{"compound": "Cs2PoI6", "space_group": "Fm-3m", "system": "gap: HSE06, wavelength: 589, thickness: 500", "method": "an independent-particle absorption spectrum with spin-orbit coupling (PBE, with HSE06's shift)", "spread of the onset of absorption between polarisations with spin-orbit coupling [eV]": 0.00, "birefringence at 589 nm with spin-orbit coupling": 0.000}